[MACE-MPA-0 (machine-learned potential)] L21 TaCo2Al: cell volume (Z = 4) = 206.5 Å³, volume per atom = 12.91 Å³
[HISS+SOC] rhombohedral Zr3Si3N8 in R-3m, No. 166: cell volume (hexagonal axes) = 448.2 Å³, number of formula units Z = 3
[DFT (r2SCAN)] fcc ScH2: cell volume (Z = 4) = 108.0 Å³
[DFT (PBEsol)] rhombohedral Po: cell volume (hexagonal axes, 3 atoms) = 107.1 Å³, volume per atom = 35.69 Å³
[DFT (r2SCAN)] trigonal Ga3B2SbN3As3 in P31m, No. 157: cell volume = 179.0 Å³, number of formula units Z = 1
[DFT (PBE)] GaAs in R-3m: cell volume (hexagonal axes, 12 atoms) = 294.6 Å³
[DFT (r2SCAN)] tetragonal NiGe4 in I4/mmm, No. 139: cell volume = 171.0 Å³, number of atoms in the cell = 10, volume per atom = 17.10 Å³
[DFT (r2SCAN)] monoclinic Cd2Ge2PAs3 in C2, No. 5: cell volume = 392.8 Å³, number of atoms in the cell = 16
[DFT (r2SCAN)] tetragonal Ba2CdN2 in I4/mmm, No. 139: cell volume = 241.1 Å³, number of atoms in the cell = 10, volume per atom = 24.11 Å³
[DFT (r2SCAN)] rhombohedral Sc4IrAg3 in R-3m, No. 166: cell volume (hexagonal axes, Z = 3) = 455.5 Å³
[TM] Pd5Cu in P4/mmm: cell volume = 84.98 Å³, number of formula units Z = 1
[DFT (r2SCAN)] orthorhombic Mn2AuPd in Pmmm, No. 47: cell volume = 61.85 Å³, number of atoms in the cell = 4, volume per atom = 15.46 Å³
[r2SCAN+rVV10] tetragonal La5AgS8 in I-4, No. 82: cell volume (28 atoms) = 656.3 Å³
[DFT (r2SCAN)] tetragonal CsTl4F5 in P4/n, No. 85: cell volume (Z = 2) = 452.8 Å³
[DFT (r2SCAN)] Eu2O2Br in C2/m: cell volume = 415.0 Å³, number of atoms in the cell = 20
[SCAN] alpha-Sn: cell volume (8 atoms) = 280.2 Å³, volume per atom = 35.03 Å³
[DFT (r2SCAN)] tetragonal VAlGe in P4/nmm, No. 129: cell volume = 92.16 Å³, number of atoms in the cell = 6
[DFT (PBEsol)] cubic Hf3P4 in I-43d, No. 220: cell volume = 466.5 Å³, number of atoms in the cell = 28
[DFT (r2SCAN)] Ta2WMo3 in P4mm: cell volume = 98.04 Å³, number of atoms in the cell = 6
[PBE+D3(BJ)] Ga2AlAs3 in P3m1: cell volume = 137.1 Å³, number of atoms in the cell = 6
[PET-OMAD-S (machine-learned potential)] CGeSi4 in P3m1: cell volume (Z = 1) = 101.1 Å³
[r2SCAN+U] trigonal FeSnSbO6 in P-31c, No. 163: cell volume (18 atoms) = 204.5 Å³
[r2SCAN+U+rVV10] cubic CsFeTiO4 in F-43m, No. 216: cell volume = 604.2 Å³, number of formula units Z = 4
[HSE12] CdZn2S3 in Cc: cell volume (Z = 4) = 517.2 Å³